Simulation summary

According to Meep, on r²SCAN+rVV10 with the gap of HSE06, K4ZnBi2 in C2221, orthorhombic has a wire-grid extinction ratio at 193 nm of 1.7 dB and a wire-grid transmittance at 193 nm of 15 %.
According to Meep, on r²SCAN with the gap of HSE06, BiSbCl6 in Pmn21, orthorhombic has a wire-grid extinction ratio at 193 nm of 28.7 dB and a wire-grid transmittance at 193 nm of 27 %.